Computed values

Task: estimate the rSCAN result for rock-salt cupric oxide.
Answer: volume of the unit cell (Z = 4) 74.05 Å³ and volume per atom 9.256 Å³

Q: What does r2SCAN give for tetragonal Gd2 Zn1 (space group I4/mmm)?
A: The unit cell volume (6 atoms) is 159.8 Å³ and the volume per atom is 26.64 Å³.

Task: estimate the r2SCAN result for orthorhombic B3 Cr2 (space group Cmcm).
Answer: conventional cell volume (20 atoms) 161.0 Å³

Task: estimate the r2SCAN+rVV10 result for tetragonal Mn1 Ni1 P1 (space group P4/mmm).
Answer: volume of the unit cell 45.87 Å³ and number of atoms in the cell 3

Q: What does MACE-MPA-0 (machine-learned potential) give for hexagonal mercury (space group P6/mmm)?
A: The unit cell volume is 90.21 Å³ and the number of atoms in the cell is 3.

Task: estimate the PBE result for Sc2InYN4 (space group Cmmm).
Answer: conventional cell volume 204.2 Å³ and number of formula units Z 2

Task: estimate the r2SCAN result for hcp Pt (space group P63/mmc).
Answer: unit cell volume 30.83 Å³ and number of atoms in the cell 2

Q: What does PBEsol give for sudburyite (palladium antimonide)?
A: The unit cell volume is 80.53 Å³, the number of formula units Z is 2 and the volume per atom is 20.13 Å³.